First-principles data

We ran GW (G0W0@r²SCAN) on C2NH8Br [No. 11] and found that its theoretical widest DOS gap near the Fermi level EF is 7.766 eV and its theoretical E_LUMO − E_HOMO is 7.766 eV.

We ran HSE06 on a neutral Co interstitial in CaCoOS [Cmc21] (32-atom cell) and found that its theoretical widest DOS gap near the Fermi level EF is 1.139 eV, its theoretical E_LUMO − E_HOMO is 1.139 eV, its cell spin magnetic moment is 3 μB and its largest local spin magnetic moment μ_spin is 2.456 μB.

We ran HSE06 on As_Sb in silver metaantimonate (AgSbO3) [No. 12] (on 1 of 6 sublattice sites) and found that its theoretical widest DOS gap near the Fermi level EF is 1.925 eV and its theoretical E_LUMO − E_HOMO is 1.925 eV. In experiments on undoped AgSbO3 (phase not stated), the band gap is 2.58 eV.

We ran r²SCANh on hexagonal YGaO3 [P63cm] and found that its theoretical widest DOS gap near the Fermi level EF is 4.588 eV and its theoretical E_LUMO − E_HOMO is 4.588 eV.

When F6LiRu [No. 149] is calculated with HSE06, the theoretical widest DOS gap near the Fermi level EF is 3.427 eV, the theoretical E_LUMO − E_HOMO is 3.427 eV and the largest local spin magnetic moment μ_spin is 2.280 μB.

We ran M06-SX on Al2As3Ga2Sb [No. 156] and found that its theoretical widest DOS gap near the Fermi level EF is 0.803 eV and its theoretical E_LUMO − E_HOMO is 0.803 eV.

We ran r²SCAN on Zr_In in InO6ScZn3 [No. 160] (on 1 of 4 sublattice sites) and found that its theoretical widest DOS gap near the Fermi level EF is 1.832 eV and its theoretical E_LUMO − E_HOMO is 0.000 eV.

When an isolated sheet of Bi2Se2Te is calculated with LDA, the theoretical widest DOS gap near the Fermi level EF is 0.835 eV and the theoretical E_LUMO − E_HOMO is 0.835 eV.

When BiCaO3 [No. 15] is calculated with HSE06, the theoretical widest DOS gap near the Fermi level EF is 1.863 eV and the theoretical E_LUMO − E_HOMO is 1.863 eV.

We ran GLLB-SC on Si_Ge^{0} (site 5 of 7) in Ge7Si5 [No. 6] (24-atom simulation cell) and found that its theoretical widest DOS gap near the Fermi level EF is 0.916 eV and its theoretical E_LUMO − E_HOMO is 0.916 eV.

We ran PBEsol on V_B^{0} (5-fold site) in cesium octahydridotriborate (CsB3H8) [No. 63] (72-atom simulation cell) and found that its theoretical widest DOS gap near the Fermi level EF is 2.480 eV and its theoretical E_LUMO − E_HOMO is 0.816 eV.

When As6In8PSb [No. 8] is calculated with HSE06, the theoretical widest DOS gap near the Fermi level EF is 0.246 eV and the theoretical E_LUMO − E_HOMO is 0.246 eV.